DFT results

[r²SCAN] GaSnSb (P-3m1), +1.5% uniaxial strain along [1-100]: density of electronic states g(E) within roughly 0.2 eV on either side of the Fermi level = 0.019 states/eV per atom, total energy per atom referenced to zero strain = 1.530 meV per atom, uniaxial stress σ (positive in tension) = 1.041 GPa
[GGA-PBEsol] Pd3Cu2In2 (R-3m), +1% biaxial strain in the (0001) plane: density of electronic states g(E) within roughly 0.2 eV on either side of the Fermi level = 0.364 states/eV per atom, total energy per atom referenced to zero strain = 2.815 meV per atom, direction-averaged in-plane stress σip (positive for tension) = 2.877 GPa
[r²SCAN] intermetallic CoPt2 (No. 71), on the lattice of RhPt2: density of electronic states g(E) within roughly 0.2 eV on either side of the Fermi level = 0.705 states/eV per atom, avg. Fermi velocity vF = 4.556 10⁵ m/s, spin polarisation near the Fermi level = -31.93 %, maximum local spin moment = 2.262 μ_B
[LDA] ErPtP (F-43m): density of electronic states g(E) within roughly 0.2 eV on either side of the Fermi level = 4.887 states/eV per atom, avg. Fermi velocity vF = 0.321 10⁵ m/s, spin polarisation near the Fermi level = -97.09 %, maximum local spin moment = 2.754 μ_B
[HSE03] Sc2Co3Ga (R-3m), at 10 GPa: density of electronic states g(E) within roughly 0.2 eV on either side of the Fermi level = 0.529 states/eV per atom
[HSE06] As2Ga3Sb (No. 164): density of electronic states g(E) within roughly 0.2 eV on either side of the Fermi level = 0.314 states/eV per atom
[OFR2] intermetallic YAgCuIn (No. 216), on the lattice of ScAgCuIn: density of electronic states g(E) within roughly 0.2 eV on either side of the Fermi level = 0.311 states/eV per atom, avg. Fermi velocity vF = 7.369 10⁵ m/s
[TASK] intermetallic MoCr(0 1 0) (No. 65), 10.7 Å film: density of electronic states g(E) within roughly 0.2 eV on either side of the Fermi level = 0.813 states/eV per atom